At the DFT (r2SCAN) level, ordered PdSn0.5Si0.5 in Pmn21 shows a DOS at E_F with SOC of 0.26 per eV per atom.